Simulation summary

compound & symmetry & functional & result \\
\hline
monoclinic KVP4O12 & C2/m, monoclinic & r2SCAN+U & V magnetic moment 1.55 μB \\
tetragonal Pd3Pt4In & I4/mmm, tetragonal & DFT (r2SCAN) & Pt magnetic moment 0.10 μB \\
orthorhombic BiMg30NiO32 & Pmmm, orthorhombic & r2SCAN+U & Ni magnetic moment 0.93 μB \\
trigonal Ti3CrIn2C2 & P3m1, trigonal & DFT (r2SCAN) & Cr magnetic moment 2.01 μB \\
rhombohedral Ni6Pt12Cu & R-3, rhombohedral & DFT (r2SCAN) & Ni magnetic moment 1.00 μB \\
orthorhombic La3MnSe6 & Cmc21, orthorhombic & r2SCAN+rVV10 & Mn magnetic moment 3.89 μB \\
Rb2GdP2S7 & C2 & r2SCAN+rVV10 & Gd magnetic moment 6.98 μB \\
monoclinic Fe2Pd4Au3 & C2/m, monoclinic & DFT (r2SCAN) & Fe magnetic moment 3.41 μB \\